Simulation summary

| Formula | Space group | Theory | Remark | Result |
|---|---|---|---|---|
| CaPdSb<sub>2</sub>O<sub>6</sub> | R3 | GGA-PBEsol | - | unit-cell volume (hexagonal axes) 425.3 Å³; number of atoms in the cell 30 |
| Zn8Se3Te5 | P3m1 | Stillinger-Weber (force field) | - | unit-cell volume 420.3 Å³; number of formula units Z 1 |
| SmIr<sub>2</sub>Sn<sub>2</sub> | I4/mmm | r²SCAN | - | unit-cell volume 218.8 Å³; number of formula units Z 2; volume per atom 21.88 Å³ |
| B2 PdCu | - | PET-OMAD-S (machine-learned potential) | - | unit-cell volume (2 atoms) 25.97 Å³; volume per atom 12.98 Å³ |
| Sr2Nb2SiO7 | P21 | r²SCAN | - | unit-cell volume 325.2 Å³; number of formula units Z 2; volume per atom 13.55 Å³ |
| KMnCO<sub>3</sub>F | P-6m2 | LDA | not the ground state | unit-cell volume (7 atoms) 85.86 Å³ |
| Mg<sub>3</sub>Pt<sub>4</sub>Zn | I4/mmm | optPBE-vdW | - | unit-cell volume 250.4 Å³; number of atoms in the cell 16 |
| MgO | Fm-3m | GGA-PBEsol | - | unit-cell volume 74.66 Å³; number of atoms in the cell 8 |
| NbRhCo<sub>2</sub> | P4/mmm | PET-OMAD-S (machine-learned potential) | - | unit-cell volume 50.06 Å³; number of atoms in the cell 4 |
| NaHf<sub>3</sub>N<sub>4</sub> | P6<sub>3</sub>/mmc | r²SCAN | - | unit-cell volume 197.8 Å³; number of formula units Z 2 |
| Cs<sub>2</sub>PbZn<sub>2</sub>Se<sub>3</sub>S | Cm | GGA-PBEsol | - | unit-cell volume (Z = 2) 521.1 Å³; volume per atom 28.95 Å³ |
| PdGeS<sub>2</sub>Se | C2/m | optB88-vdW | - | unit-cell volume (20 atoms) 460.6 Å³; volume per atom 23.03 Å³ |
| UNi<sub>2</sub>Sn | Fm-3m | r²SCAN | - | unit-cell volume 264.8 Å³; number of atoms in the cell 16; volume per atom 16.55 Å³ |
| Cr3FeAl4 | P4/mmm | PET-OMat-S (machine-learned potential) | not the ground state | unit-cell volume (8 atoms) 107.1 Å³; volume per atom 13.38 Å³ |
| CsBiZr<sub>2</sub>O<sub>6</sub> | P4/mmm | SevenNet-l3i5 (machine-learned potential) | - | unit-cell volume 150.2 Å³; number of atoms in the cell 10 |
| GeB<sub>2</sub>Se<sub>5</sub> | C222<sub>1</sub> | r2SCAN+rVV10 | - | unit-cell volume 922.2 Å³; number of atoms in the cell 32 |
| Y<sub>2</sub>RuPtZn | Imm2 | r²SCAN | - | unit-cell volume (Z = 2) 201.4 Å³; volume per atom 20.14 Å³ |
| SnMo7(P2O7)8 | P-1 | r2SCAN+U | - | unit-cell volume (80 atoms) 1040 Å³ |
| In<sub>2</sub>AsP | Imma | GGA-PBEsol | - | unit-cell volume 683.9 Å³; number of formula units Z 8; volume per atom 21.37 Å³ |
| KGd3O4Br2 | P4/mmm | r2SCAN+rVV10 | - | unit-cell volume 200.1 Å³; number of formula units Z 1 |
| Ba<sub>2</sub>Mg<sub>5</sub>Pb<sub>3</sub> | P-4m2 | r²SCAN | - | unit-cell volume 304.1 Å³; number of atoms in the cell 10 |
| Ta10CoIr | C2/m | r²SCAN | - | unit-cell volume (24 atoms) 408.2 Å³ |
| SbNbTe<sub>4</sub> | P-6m2 | PBE+D3(BJ) | - | unit-cell volume (Z = 1) 164.5 Å³; volume per atom 27.41 Å³ |
| YGa2 | P6/mmm | SevenNet-0 (machine-learned potential) | - | unit-cell volume (3 atoms) 63.52 Å³ |
| BeInAlSiS<sub>6</sub> | P3<sub>1</sub> | r²SCAN | - | unit-cell volume 629.4 Å³; number of formula units Z 3 |
| Nb<sub>2</sub>WIrO<sub>8</sub> | Cmm2 | PET-OMat-S (machine-learned potential) | - | unit-cell volume (Z = 2) 288.2 Å³ |
| Zr<sub>4</sub>GeO<sub>10</sub> | Immm | r2SCAN+D3(BJ)-ATM | - | unit-cell volume (30 atoms) 316.9 Å³ |
| BaEuF<sub>4</sub> | P2<sub>1</sub>/m | r²SCAN | - | unit-cell volume 195.0 Å³; number of formula units Z 2 |
| Zr<sub>6</sub>RuAs<sub>2</sub> | P-62m | r²SCAN | - | unit-cell volume (Z = 1) 179.0 Å³ |
| orthorhombic FeS<sub>2</sub> | - | GGA-PBE | - | unit-cell volume 81.38 Å³; number of atoms in the cell 6 |
| Li<sub>3</sub>Mg<sub>2</sub>Pd<sub>3</sub>Ge<sub>3</sub> | P3m1 | r²SCAN | - | unit-cell volume (11 atoms) 169.8 Å³ |
| CsKAsH | P3m1 | HSE06 | - | unit-cell volume 138.6 Å³; number of formula units Z 1; volume per atom 34.65 Å³ |